Computed values

Q: What does WC give for the scandium indium gallium nitride Sc2In3GaN6 (C2/m, #12) (remark: doubtful: it includes the strain energy of another functional's geometry)?
A: The formation energy is -0.8 eV/atom.